Calculated properties

Formula; Symmetry; Functional; Remark; Result
GaV₃O₆; R3; PBEsol; another spin order may be lower; total spin moment 6.0 μB per formula unit
Ti₂MgN₃; C2/m; r2SCAN; -; total magnetic moment 0.00 μB per formula unit
Cu₂Fe₄Ca₃As₆; C2/m; r2SCAN; -; total magnetic moment 0.00 μB per formula unit
V₂CuNaO₆; I222; r2SCAN; -; net magnetic moment 0.00 μB per formula unit
Mn₂SiO₄; Pc; r2SCAN; -; net magnetisation per formula unit 0.00 μB
AlCo; C2/m; LDA; -; total spin moment per formula unit 0.32 μB
Ga₆Cu₄FeMn; I4/mmm; PBEsol; another spin order may be lower; magnetic moment 0.76 μB per formula unit
ReF₆; R3̄; LDA; another spin order may be lower; magnetic moment per formula unit 1.00 μB
FeCu₂I₄; I4̄2m; r2SCAN+rVV10; -; net moment 0.00 μB/formula unit
Ce3OsSi; Fmmm; r2SCAN; the magnetic order is undecided; total magnetic moment 2.35 μB per formula unit
FeCsF₄; P4/mbm; r2SCAN+rVV10; -; net magnetisation per formula unit 0.00 μB
NiPdFe; I4mm; HSE06; -; magnetic moment 4.37 μB per formula unit
CsTiI3; P63/mmc; MS-PBEl; other calculations of this phase find no net moment; magnetic moment 2.0 μB/formula unit
Rh5Ni4; I4/mmm; r2SCAN; -; magnetic moment 7.64 μB per formula unit
CoSc₃C₄; Immm; r2SCAN; the magnetic order is undecided; total magnetic moment per formula unit 0.00 μB
Sn₃MnNa₃Se₈; R3̄m; r2SCAN+rVV10; -; net moment 0.00 μB/formula unit